First-principles data

[r2SCAN+U] monoclinic FeTaO4 (iron tantalum oxide) (P2/c, no. 13): largest spin magnetic moment in an atom-centered sphere = 4.02 Bohr magnetons [measured: FeTaO4 (P42/mnm): ordered moment 2.96 μB (for Fe, 77 K)]
[r2SCAN] orthorhombic intermetallic CrNi5Al6 (Cmmm, no. 65): largest spin magnetic moment in an atom-centered sphere = 3.03 Bohr magnetons
[r2SCAN] orthorhombic YFe4Si (yttrium iron silicide) (Cmmm, no. 65): largest spin magnetic moment in an atom-centered sphere = 2.59 Bohr magnetons, energy difference E_non-AM − EAM between the most stable non-altermagnetic and altermagnetic orders = -278 meV per magnetic atom
[r2SCAN] Sc14ZrNb (Amm2): largest spin magnetic moment in an atom-centered sphere = 0.62 Bohr magnetons
[r2SCAN] tetragonal LaFeRhGe2 (lanthanum iron rhodium germanide) (I-4m2, no. 119): largest spin magnetic moment in an atom-centered sphere = 2.90 Bohr magnetons
[r2SCAN+U+rVV10] monoclinic CsAgCoCl4 (cesium silver cobalt chloride) (P21/m, no. 11): largest spin magnetic moment in an atom-centered sphere = 2.55 Bohr magnetons
[r2SCAN] antiperovskite Mn3NiN (Pm-3m, no. 221): largest spin magnetic moment in an atom-centered sphere = 3.08 Bohr magnetons
[r2SCAN] Ti2ZnIn (P4/mmm): largest spin magnetic moment in an atom-centered sphere = 0.99 Bohr magnetons, energy difference E_non-AM − EAM between the most stable non-altermagnetic and altermagnetic orders = -106 meV per magnetic atom
[r2SCAN] monoclinic intermetallic FeIr2Pt (P2/m, no. 10): largest spin magnetic moment in an atom-centered sphere = 3.35 Bohr magnetons
[r2SCAN] monoclinic Na3FeSe3 (sodium iron selenide) (P21/c, no. 14): largest spin magnetic moment in an atom-centered sphere = 3.49 Bohr magnetons, energy difference E_non-AM − EAM between the most stable non-altermagnetic and altermagnetic orders = -168 meV per magnetic atom
[r2SCAN] LuCr2Si2 (I4/mmm): largest spin magnetic moment in an atom-centered sphere = 2.74 Bohr magnetons
[r2SCAN+U] monoclinic CaVF5 (calcium vanadium fluoride) (P21/c, no. 14): largest spin magnetic moment in an atom-centered sphere = 1.50 Bohr magnetons, splitting between spin-up and spin-down bands averaged over the top 1 eV of filled states = 0.001 eV, avg. spin splitting (CBM to CBM + 1 eV) = 0.003 eV, energy difference E_non-AM − EAM between the most stable non-altermagnetic and altermagnetic orders = 0.0 meV per magnetic atom
[r2SCAN+U] monoclinic Ba2NpO5 (barium neptunium oxide) (C2/c, no. 15): largest spin magnetic moment in an atom-centered sphere = 1.01 Bohr magnetons, splitting between spin-up and spin-down bands averaged over the top 1 eV of filled states = 0.024 eV, avg. spin splitting (CBM to CBM + 1 eV) = 0.015 eV, energy difference E_non-AM − EAM between the most stable non-altermagnetic and altermagnetic orders = -0.1 meV per magnetic atom
[r2SCAN] tetragonal SrCu2F11 (strontium copper fluoride) (I4/mcm, no. 140): largest spin magnetic moment in an atom-centered sphere = 0.31 Bohr magnetons, splitting between spin-up and spin-down bands averaged over the top 1 eV of filled states = 0.012 eV, avg. spin splitting (CBM to CBM + 1 eV) = 0.038 eV, energy difference E_non-AM − EAM between the most stable non-altermagnetic and altermagnetic orders = 0.0 meV per magnetic atom
[r2SCAN+U+rVV10] monoclinic In5Ti2Cl12 (indium titanium chloride) (C2/m, no. 12): largest spin magnetic moment in an atom-centered sphere = 0.79 Bohr magnetons
[r2SCAN+rVV10] tetragonal RaMn2As2 (radium manganese arsenide) (I4/mmm, no. 139): largest spin magnetic moment in an atom-centered sphere = 3.94 Bohr magnetons